RbY3F10 (Fm-3m, cubic), (110)-oriented surface, terminated by F (out of 5 F) over 2 F, 2 Y, 4 F (out of 5 F) and Rb2Y2F6, from the bulk band edges; r2SCAN; surface electron affinity 0.16 eV